- PdPtTe (C2/m, No. 12): r²SCAN+rVV10 exfoliation energy 24.5 meV/Å^2, exfoliation energy E$_{exf}$ 66 meV per atom, interlayer binding energy for an energetically more favourable stacking 31.5 meV/Å^2, density of states D(E$_{F}$) of the free-standing layer 0.39 per eV per atom, work function W of the 2D sheet 4.55 eV
- UHSe$_{2}$ (R3m, No. 160): r²SCAN+rVV10 exfoliation energy 20.2 meV/Å^2, exfoliation energy E$_{exf}$ 63 meV per atom, monolayer IP 5.96 eV
- 3R-TaS$_{2}$: optB86b-vdW exfoliation energy 26.5 meV/Å^2
- FeI2 (C2/m): r²SCAN+U+rVV10 exfoliation energy 13.6 meV/Å^2, exfoliation energy E$_{exf}$ 65 meV per atom, monolayer IP 6.31 eV